Calculated properties

Ta3Os9Si3B2 (P-62m); r²SCAN; unit cell volume: 225.6 Å³; number of formula units Z: 1